Simulation summary

[LAK] MnSn2 (manganese distannide) (I4/mcm, no. 140): Mn spin moment = 4.04 μB [measured: ordered moment = 2.33 μB (tetragonal, for Mn, 4.2 K)]